| compound | space group | theory | energy of formation [eV/atom] |
|---|---|---|---|
| BaUCuAs₃ | No. 63 | r2SCAN+rVV10 | -0.87 |
| SrAu₁₂ | No. 139 | r2SCAN meta-GGA | -0.21 |